Mg3Ni7As4 (space group C2/m) by PBEsol+DMFT at 600 K with a fixed double counting → magnetic-ion character at the poorer band edge in DMFT, set to 0 if gapless or if a wide band determines the gap 0.00 %
Y6P5Br (space group C2/m) by DFT (r2SCAN) → electric field gradient (EFG) V$_{zz}$ at bromine nuclei -0.79 ×10²¹ V/m², Br-site field-gradient asymmetry parameter 0.55, absolute value of eQV_zz/h at the bromine nucleus 5.87 MHz, maximum bromine nuclear quadrupole resonance (NQR) frequency 3.08 MHz
tetragonal Ti$_5$Ir (space group P4/mmm) by LDA (VWN) → theoretical band gap 0.00 eV
triclinic NbSbO$_4$ (space group P$\bar{1}$) by DFT (r2SCAN) → elastic constant C$_{45}$ -2.1 GPa, elastic constant C$_{46}$ -0.3 GPa, elastic constant C$_{56}$ -11.1 GPa
orthorhombic CdSnGeO$_4$ (space group Pmc2$_1$) by DFT (PBEsol) → lowest q = 0 optical phonon frequency ν$_{opt}$ (minus sign if imaginary) 68.43 cm-1
orthorhombic RbCuO$_2$ (space group Cmcm) by DFT (r2SCAN) → distance to the convex hull 0.0 meV/atom, E$_{coh}$ per atom 3.72 eV/atom, crystal density 3.87 g/cc
cubic GeV$_4$Te$_4$S$_4$ (space group F$\bar{4}$3m) by DFT (r2SCAN) → mean Bader charge on germanium atoms 0.41 e, mean Bader charge on vanadium atoms 1.36 e, mean Bader charge on tellurium atoms -0.49 e, mean Bader charge on sulfur atoms -0.98 e
Sn2Ge4SiC (space group Fmm2) by rSCAN → DOS near E$_F$ (about ±0.4 eV) 0.058 states/eV per atom
trigonal In$_5$AlP$_3$Sb$_3$ (space group P3m1) by DFT (r2SCAN) → cell volume per atom 29.4 A^3/atom
Ba2MnZrO6 (space group Fm-3m) by r2SCAN+U → distance to the convex hull 37 meV/atom, crystal density 6.50 g/cc
orthorhombic Ta$_5$Nb (space group Cmmm) by DFT (r2SCAN) → small-sphere absorption in water over the 400–700 nm range 18 μm²/μm³, small-sphere absorption in water over the 700–1350 nm range 3.7 μm²/μm³
tetragonal Fe$_3$B (space group I$\bar{4}$2m), -3% biaxial strain parallel to (001) by PBEsol+DMFT → theoretical band gap 0.00 eV
trigonal Cr$_3$NiSb$_4$ (space group P$\bar{3}$m1) by DFT (r2SCAN) → ε$_2$ at 3 eV excluding the intraband (Drude) term 15, ε$_2$ at 5 eV excluding the intraband (Drude) term 9.3
hexagonal Sc$_3$Zr (space group P$\bar{6}$m2) by r2SCAN-L → DOS near E$_F$ (about ±0.2 eV) 1.908 states/eV per atom, avg. Fermi velocity v$_F$ 1.940 10⁵ m/s
kesterite Ag$_2$ZnSiSe$_4$, nitrogen on the selenium site (N$_{Se}$), in the growth regime where the defect forms most readily by r2SCAN with HSE06 band edges → E$_f$(q = +1, E$_F$ = E$_{VBM}$) 3.90 eV, E$_f$(q = 0, E$_F$ = E$_{VBM}$) 3.48 eV, E$_f$(q = -1, E$_F$ = E$_{VBM}$) 3.58 eV
monoclinic Na$_2$Ge$_3$P$_3$ (space group C2/m), absolute temperature 300 K by DFT (r2SCAN) → median velocity of phonons carrying heat along the worst-conducting direction 0.98 km/s, median relaxation time of heat-carrying phonons along the lowest-κ direction 6.5 ps